Calculated properties

monoclinic RbBiSb in C2/m by r2SCAN meta-GGA -> bulk modulus 7 GPa
trigonal YLuAl2O6 in P-3m1 by vdW-DF-C09 (remark: doubtful: it includes the strain energy of another functional's geometry) -> enthalpy of formation -3.6 eV atom⁻¹
Zn3P2S8 in P-4n2, S on Zn's site, site 4h at 0 0.5 0.02 by r2SCAN with HSE06 band edges (remark: further charges may be stable) -> acceptor ionization energy (−/0) 1.52 eV, acceptor level (−/0) below Ec 1.94 eV, double acceptor level (2−/−) above Ev 1.93 eV, double acceptor level (2−/−) below Ec 1.52 eV
cubic Ni7Cu in Fm-3m by HSE06 hybrid DFT -> lowest zone-center optical phonon frequency (negative if imaginary) 139.0 cm^-1
triclinic Lu3AuO6 in P-1 by r2SCAN shifted to the HSE06 gap -> n(589 nm) at 36° from the a axis 2.01, n (λ = 589 nm, E at 24° to c) 2.26, principal refractive index at 589 nm approximately along b* 2.35
tetragonal Y2O2Te in I4/mmm by DD-RSH-CAM with spin-orbit coupling -> calculated DD-RSH-CAM Eg(min. direct) − Eg(fundamental) 1.14 eV
rhombohedral MgCN2 in R-3m by r2SCAN meta-GGA -> lowest zone-center optical phonon frequency (negative if imaginary) 261.3 cm^-1
tetragonal Co4PdIn5 in P4/mmm by r2SCAN meta-GGA -> minimum Co–In interatomic distance 2.70 Å, minimum Pd–In interatomic distance 2.82 Å
NbS2/single-layer GeSe junction by r2SCAN+rVV10 -> unrelaxed work of adhesion 0.441 J m⁻², interfacial spacing 3.04 Å, contact work function 6.28 eV, vacuum level shift on adding the 2D layer -1.05 eV
Cr5B3(101)/MoP(10-10) stack by r2SCAN+rVV10 -> work of interfacial separation 3.96 J m⁻², shortest interatomic distance across the interface 1.89 Å, ΔΦ (Cr5B3 relative to MoP) -0.60 eV
tetragonal Ti4Cr4CN3 in I4mm by GGA-PBEsol -> enthalpy of formation -1.1 eV atom⁻¹
tetragonal GaPaS4 in I41/amd by r2SCAN meta-GGA -> E_hull 64 meV per atom, energy of cohesion 4.81 eV atom⁻¹, D_calc 4.93 g cm⁻³, formation energy with SOC -1.315 eV atom⁻¹
triclinic Bi2Ti4O11 in P-1 by DSH -> calculated largest spacing between adjacent energy levels near the Fermi level 4.396 eV, calculated electronic gap between occupied and empty levels 4.396 eV [experiment: Bi2Ti4O11 (monoclinic, C2/c): optical gap = 3.24 eV (powder, UV-Vis diffuse reflectance)]
tetragonal V3Te2 in I4/mmm by r2SCAN+D3(BJ) -> lowest zone-center optical phonon frequency (negative if imaginary) 45.38 cm^-1
tetragonal MgPd5Zn2 in I4/mmm by r2SCAN meta-GGA -> energy below which phonons contribute half of the electrical resistivity at 77 K 12 meV
orthorhombic SrPb2SnTeSe3 in Pmmm by r2SCAN+rVV10 -> shear modulus 27 GPa, Young's modulus (Y) 69 GPa